First-principles data

According to HSE06, GaVTe$_4$ (No. 10) has a total spin moment of 0.00 μB per formula unit.